## Tl2SrNpBr8 (P2/m)
r2SCAN+rVV10 results
convex hull distance ΔE_hull: 88 meV per atom
cohesive energy E_c: 3.50 eV/atom
mass per unit volume: 5.01 g/cm3

## NiSi on a SiGe (110) substrate
r2SCAN results
interfacial energy: 1.34 J m-2

## BiAlTeCl4 (I-4)
r2SCAN results
remark: signs depend on the cell's orientation
d31 coefficient for second-harmonic generation: -1.90 pm/V
d14 coefficient for second-harmonic generation: -0.48 pm/V

## Mg2Cd3Se5 (magnesium cadmium selenide) (I-4m2), +1% biaxial strain in the (001) plane
r2SCAN results
frequency of the lowest Γ-point optical mode (negative values denote imaginary frequencies): 37.74 1/cm
relative permittivity ε_r (electronic contribution, averaged over directions): 5.428
n_avg (long-wavelength limit, mean over directions): 2.330

## La3SbS6 (Cmc21), point defect Mg_La, site 8b at 0.19 0.4 0.08, in the growth that favours it most
r2SCAN+rVV10 with HSE06 band edges results
remark: further charges may be stable
formation energy in the 0 charge state with the Fermi level at the valence band maximum: 1.02 eV
formation energy in the -1 charge state with the Fermi level at the valence band maximum: 1.65 eV

## C12H12CdI2N2 (C2/c)
r2SCAN+rVV10 results
convex hull distance ΔE_hull: 136 meV per atom
cohesive energy E_c: 4.76 eV/atom
mass per unit volume: 2.58 g/cm3
E_form (SOC): -0.130 eV/atom

## V2Pd (C2/m)
HSE06 results
density of electronic states g(E) within roughly 0.4 eV on either side of the Fermi level: 0.713 states/eV per atom

## Sr2Pd4CuGe3 (strontium palladium copper germanide) (P-4m2)
r2SCAN results
closest Pd–Ge contact distance: 2.51 Å
closest Pd–Cu contact distance: 2.54 Å
closest Sr–Cu contact distance: 3.30 Å

## intermetallic FeCo6Ga5 (Cmmm)
r2SCAN results
median-to-maximum ratio of the plasma frequencies along the three principal axes: 0.89
flat-surface solar absorptance: 44 %
luminous transmittance in daylight (10 nm film): 22 %
LSPR quality factor −ε′/ε″ (λ = 555 nm): 0.04
reflectance at 555 nm: 54 %
reflectance difference between polarizations at 555 nm: 4 points

## intermetallic NiCu4 (R-3m)
r2SCAN results
modulus of rigidity (G): 66.9 GPa
modulus of elasticity in tension: 178 GPa
Poisson's ratio (μ): 0.33
mass per unit volume: 9.28 g/cm3
Ranganathan–Ostoja-Starzewski anisotropy index: 1.6
B/G: 2.62

## Ccce AuSn4(010) on F-43m GaP(110)
r2SCAN+rVV10 results
remark: this method failed a lab check: work of separation
ideal work of separation (W_sep): 0.79 J m-2

## HfW2 on a H-terminated diamond (001) substrate
r2SCAN with HSE06 band edges results
remark: this method failed its lab check
n-SBH: 4.60 eV
p-SBH: 0.70 eV